DFT results

tetragonal KAg2PS4 [I-42m, no. 121]; PET-MAD-S 1.6 (machine-learned potential); volume of the unit cell: 362.4 Å³; number of formula units Z: 2